DFT results

When K₃La₃HfTe₈ (R3̄m) is calculated with r2SCAN+rVV10, the zz component of the K electric-field-gradient tensor in its principal axis system is -0.86 ×10²¹ V/m², the quadrupole asymmetry parameter for potassium is 0.23, the magnitude of the K quadrupole coupling constant is 1.25 MHz, the maximum potassium nuclear quadrupole resonance (NQR) frequency is 0.632 MHz, the zz component of the La electric-field-gradient tensor in its principal axis system is 3.41 ×10²¹ V/m² and the quadrupole asymmetry parameter for lanthanum is 0.02.
When Sc₄PdAg₂Al (R3̄m) is calculated with DFT (r2SCAN), the zz component of the Al electric-field-gradient tensor in its principal axis system is -0.64 ×10²¹ V/m², the quadrupole asymmetry parameter for aluminum is 0.00, the magnitude of the Al quadrupole coupling constant is 2.27 MHz and the maximum aluminum nuclear quadrupole resonance (NQR) frequency is 0.681 MHz.
We ran DFT (r2SCAN) on RbGaSnF6 (P3) and found that its zz component of the Rb electric-field-gradient tensor in its principal axis system is -1.11 ×10²¹ V/m², its quadrupole asymmetry parameter for rubidium is 0.00, its magnitude of the Rb quadrupole coupling constant is 3.59 MHz, its maximum rubidium nuclear quadrupole resonance (NQR) frequency is 1.80 MHz, its zz component of the Ga electric-field-gradient tensor in its principal axis system is 3.07 ×10²¹ V/m² and its quadrupole asymmetry parameter for gallium is 0.00.
When LiSr₂SiO₄F (P2₁/m) is calculated with DFT (r2SCAN), the zz component of the F electric-field-gradient tensor in its principal axis system is -1.75 ×10²¹ V/m² and the quadrupole asymmetry parameter for fluorine is 0.50.
We ran DFT (r2SCAN) on Ni₂InSi (P6₃/mmc) and found that its zz component of the Ni electric-field-gradient tensor in its principal axis system is -0.45 ×10²¹ V/m², its quadrupole asymmetry parameter for nickel is 0.00, its magnitude of the Ni quadrupole coupling constant is 1.77 MHz, its maximum nickel nuclear quadrupole resonance (NQR) frequency is 0.887 MHz, its zz component of the In electric-field-gradient tensor in its principal axis system is -0.84 ×10²¹ V/m² and its quadrupole asymmetry parameter for indium is 0.00.
When Sr₂IrSi (R3m) is calculated with r2SCAN+rVV10, the zz component of the Si electric-field-gradient tensor in its principal axis system is 4.56 ×10²¹ V/m² and the quadrupole asymmetry parameter for silicon is 0.00.
We ran r2SCAN+U on rhombohedral La2NiMnO6 (R-3) and found that its zz component of the La electric-field-gradient tensor in its principal axis system is 7.39 ×10²¹ V/m², its quadrupole asymmetry parameter for lanthanum is 0.00, its magnitude of the La quadrupole coupling constant is 36.8 MHz, its maximum lanthanum nuclear quadrupole resonance (NQR) frequency is 7.89 MHz, its zz component of the Ni electric-field-gradient tensor in its principal axis system is -0.091 ×10²¹ V/m² and its quadrupole asymmetry parameter for nickel is 0.00.
We ran r2SCAN+rVV10 on RbCaInCl6 (P-31c) and found that its zz component of the Rb electric-field-gradient tensor in its principal axis system is -1.33 ×10²¹ V/m², its quadrupole asymmetry parameter for rubidium is 0.00, its magnitude of the Rb quadrupole coupling constant is 4.31 MHz, its maximum rubidium nuclear quadrupole resonance (NQR) frequency is 2.15 MHz, its zz component of the Ca electric-field-gradient tensor in its principal axis system is 0.77 ×10²¹ V/m² and its quadrupole asymmetry parameter for calcium is 0.00.
When Y₄RhIn₃ (P4/mmm) is calculated with DFT (r2SCAN), the zz component of the Rh electric-field-gradient tensor in its principal axis system is 2.16 ×10²¹ V/m² and the quadrupole asymmetry parameter for rhodium is 0.00.
We ran DFT (r2SCAN) on NbRh₂Pt₆ (P4₂/mnm) and found that its zz component of the Nb electric-field-gradient tensor in its principal axis system is -0.84 ×10²¹ V/m², its quadrupole asymmetry parameter for niobium is 0.72, its magnitude of the Nb quadrupole coupling constant is 6.48 MHz and its maximum niobium nuclear quadrupole resonance (NQR) frequency is 1.03 MHz.
When LaNiPdGa (P6̄m2) is calculated with DFT (r2SCAN), the zz component of the Ni electric-field-gradient tensor in its principal axis system is 3.93 ×10²¹ V/m², the quadrupole asymmetry parameter for nickel is 0.00, the magnitude of the Ni quadrupole coupling constant is 15.4 MHz, the maximum nickel nuclear quadrupole resonance (NQR) frequency is 7.70 MHz, the zz component of the Pd electric-field-gradient tensor in its principal axis system is 11.3 ×10²¹ V/m² and the quadrupole asymmetry parameter for palladium is 0.00.
We ran DFT (r2SCAN) on TaCo₂B₂ (Cmc2₁) and found that its zz component of the Ta electric-field-gradient tensor in its principal axis system is 5.36 ×10²¹ V/m², its quadrupole asymmetry parameter for tantalum is 0.12, its magnitude of the Ta quadrupole coupling constant is 411 MHz and its maximum tantalum nuclear quadrupole resonance (NQR) frequency is 87.9 MHz.
We ran r2SCAN+U on AlCrMoO₆ (P4₂nm) and found that its zz component of the Al electric-field-gradient tensor in its principal axis system is 0.55 ×10²¹ V/m², its quadrupole asymmetry parameter for aluminum is 0.56, its magnitude of the Al quadrupole coupling constant is 1.95 MHz, its maximum aluminum nuclear quadrupole resonance (NQR) frequency is 0.555 MHz, its zz component of the Cr electric-field-gradient tensor in its principal axis system is 0.17 ×10²¹ V/m² and its quadrupole asymmetry parameter for chromium is 0.52.
When Zr₂Ir₅AlB₂ (P4/mbm) is calculated with DFT (r2SCAN), the zz component of the Zr electric-field-gradient tensor in its principal axis system is 4.46 ×10²¹ V/m², the quadrupole asymmetry parameter for zirconium is 0.02, the magnitude of the Zr quadrupole coupling constant is 19.0 MHz, the maximum zirconium nuclear quadrupole resonance (NQR) frequency is 5.69 MHz, the zz component of the Al electric-field-gradient tensor in its principal axis system is 0.62 ×10²¹ V/m² and the quadrupole asymmetry parameter for aluminum is 0.00.
We ran DFT (r2SCAN) on Ti₄Ni₂N (Fd3̄m) and found that its zz component of the Ni electric-field-gradient tensor in its principal axis system is 0.88 ×10²¹ V/m², its quadrupole asymmetry parameter for nickel is 0.00, its magnitude of the Ni quadrupole coupling constant is 3.47 MHz, its maximum nickel nuclear quadrupole resonance (NQR) frequency is 1.73 MHz, its zz component of the N electric-field-gradient tensor in its principal axis system is 0.33 ×10²¹ V/m² and its quadrupole asymmetry parameter for nitrogen is 0.00.
We ran DFT (r2SCAN) on Mn2AlB2 (P4/mbm) and found that its zz component of the Mn electric-field-gradient tensor in its principal axis system is -2.81 ×10²¹ V/m², its quadrupole asymmetry parameter for manganese is 0.85, its magnitude of the Mn quadrupole coupling constant is 22.4 MHz, its maximum manganese nuclear quadrupole resonance (NQR) frequency is 6.07 MHz, its zz component of the Al electric-field-gradient tensor in its principal axis system is 0.07 ×10²¹ V/m² and its quadrupole asymmetry parameter for aluminum is 0.00.
When Ta4N5 (I4/m) is calculated with DFT (r2SCAN), the zz component of the Ta electric-field-gradient tensor in its principal axis system is 2.45 ×10²¹ V/m², the quadrupole asymmetry parameter for tantalum is 0.35, the magnitude of the Ta quadrupole coupling constant is 188 MHz and the maximum tantalum nuclear quadrupole resonance (NQR) frequency is 39.7 MHz.
We ran r2SCAN+rVV10 on C12H10Cd2N16 (P-1) and found that its zz component of the Cd electric-field-gradient tensor in its principal axis system is -3.70 ×10²¹ V/m² and its quadrupole asymmetry parameter for cadmium is 0.55.
We ran DFT (r2SCAN) on FrS₂AtO₈ (C2/m) and found that its zz component of the Fr electric-field-gradient tensor in its principal axis system is -2.84 ×10²¹ V/m², its quadrupole asymmetry parameter for francium is 0.77, its zz component of the S electric-field-gradient tensor in its principal axis system is -5.26 ×10²¹ V/m², its quadrupole asymmetry parameter for sulfur is 0.43, its magnitude of the S quadrupole coupling constant is 8.83 MHz and its maximum sulfur nuclear quadrupole resonance (NQR) frequency is 4.55 MHz.
When RaSrCu₃AmO₇ (Pmm2) is calculated with r2SCAN+U, the zz component of the Ra electric-field-gradient tensor in its principal axis system is 29.2 ×10²¹ V/m², the quadrupole asymmetry parameter for radium is 0.40, the zz component of the Sr electric-field-gradient tensor in its principal axis system is -5.98 ×10²¹ V/m², the quadrupole asymmetry parameter for strontium is 0.76, the magnitude of the Sr quadrupole coupling constant is 44.1 MHz and the maximum strontium nuclear quadrupole resonance (NQR) frequency is 7.00 MHz.
We ran r2SCAN+rVV10 on C₁₆H₁₄Cl₃N₃O (P1̄) and found that its zz component of the O electric-field-gradient tensor in its principal axis system is -13.7 ×10²¹ V/m², its quadrupole asymmetry parameter for oxygen is 0.79, its magnitude of the O quadrupole coupling constant is 8.50 MHz and its maximum oxygen nuclear quadrupole resonance (NQR) frequency is 2.33 MHz.
When BaRu2Ga2C (P4/mmm) is calculated with DFT (r2SCAN), the zz component of the C electric-field-gradient tensor in its principal axis system is 3.62 ×10²¹ V/m² and the quadrupole asymmetry parameter for carbon is 0.00.
When Cs4InBr5 (I4) is calculated with r2SCAN+rVV10, the zz component of the Cs electric-field-gradient tensor in its principal axis system is -3.02 ×10²¹ V/m², the quadrupole asymmetry parameter for cesium is 0.76, the magnitude of the Cs quadrupole coupling constant is 0.251 MHz, the maximum cesium nuclear quadrupole resonance (NQR) frequency is 0.050 MHz, the zz component of the In electric-field-gradient tensor in its principal axis system is -8.89 ×10²¹ V/m² and the quadrupole asymmetry parameter for indium is 0.00.
When BaSr₂In₃ (P4/mmm) is calculated with DFT (r2SCAN), the zz component of the Ba electric-field-gradient tensor in its principal axis system is -3.14 ×10²¹ V/m², the quadrupole asymmetry parameter for barium is 0.00, the magnitude of the Ba quadrupole coupling constant is 17.9 MHz, the maximum barium nuclear quadrupole resonance (NQR) frequency is 8.95 MHz, the zz component of the Sr electric-field-gradient tensor in its principal axis system is 0.44 ×10²¹ V/m² and the quadrupole asymmetry parameter for strontium is 0.00.
When C₁₆H₂₂Cl₆F₂N₂Sn (P1̄) is calculated with r2SCAN+rVV10, the zz component of the N electric-field-gradient tensor in its principal axis system is 1.78 ×10²¹ V/m², the quadrupole asymmetry parameter for nitrogen is 0.75, the magnitude of the N quadrupole coupling constant is 0.880 MHz, the maximum nitrogen nuclear quadrupole resonance (NQR) frequency is 0.825 MHz, the zz component of the Sn electric-field-gradient tensor in its principal axis system is 3.42 ×10²¹ V/m² and the quadrupole asymmetry parameter for tin is 0.96.
We ran DFT (r2SCAN) on Tl₄PbCdO₈ (R3m) and found that its zz component of the Pb electric-field-gradient tensor in its principal axis system is -8.64 ×10²¹ V/m², its quadrupole asymmetry parameter for lead is 0.00, its zz component of the Cd electric-field-gradient tensor in its principal axis system is -0.36 ×10²¹ V/m² and its quadrupole asymmetry parameter for cadmium is 0.00.
When Y₂Ag (Pnma) is calculated with DFT (r2SCAN), the zz component of the Ag electric-field-gradient tensor in its principal axis system is -7.52 ×10²¹ V/m² and the quadrupole asymmetry parameter for silver is 0.47.
We ran r2SCAN+rVV10 on NaAgPbBr4 (Imma) and found that its zz component of the Pb electric-field-gradient tensor in its principal axis system is -6.89 ×10²¹ V/m² and its quadrupole asymmetry parameter for lead is 0.66.
We ran DFT (r2SCAN) on Sc₅HfAl₄ (P4/mmm) and found that its zz component of the Hf electric-field-gradient tensor in its principal axis system is 11.5 ×10²¹ V/m², its quadrupole asymmetry parameter for hafnium is 0.00, its magnitude of the Hf quadrupole coupling constant is 941 MHz and its maximum hafnium nuclear quadrupole resonance (NQR) frequency is 202 MHz.
We ran DFT (r2SCAN) on BaCa₂MgZn₄ (R3̄m) and found that its zz component of the Ba electric-field-gradient tensor in its principal axis system is -7.08 ×10²¹ V/m², its quadrupole asymmetry parameter for barium is 0.00, its magnitude of the Ba quadrupole coupling constant is 40.4 MHz, its maximum barium nuclear quadrupole resonance (NQR) frequency is 20.2 MHz, its zz component of the Ca electric-field-gradient tensor in its principal axis system is 2.52 ×10²¹ V/m² and its quadrupole asymmetry parameter for calcium is 0.00.
When GdTaO₄ (Cmc2₁) is calculated with DFT (r2SCAN), the zz component of the Gd electric-field-gradient tensor in its principal axis system is 26.3 ×10²¹ V/m², the quadrupole asymmetry parameter for gadolinium is 0.13, the magnitude of the Gd quadrupole coupling constant is 808 MHz, the maximum gadolinium nuclear quadrupole resonance (NQR) frequency is 405 MHz, the zz component of the Ta electric-field-gradient tensor in its principal axis system is 7.77 ×10²¹ V/m² and the quadrupole asymmetry parameter for tantalum is 0.84.
We ran DFT (r2SCAN) on ZrMnSn (P63/mmc) and found that its zz component of the Zr electric-field-gradient tensor in its principal axis system is -6.38 ×10²¹ V/m², its quadrupole asymmetry parameter for zirconium is 0.00, its magnitude of the Zr quadrupole coupling constant is 27.1 MHz, its maximum zirconium nuclear quadrupole resonance (NQR) frequency is 8.14 MHz, its zz component of the Mn electric-field-gradient tensor in its principal axis system is 4.12 ×10²¹ V/m² and its quadrupole asymmetry parameter for manganese is 0.00.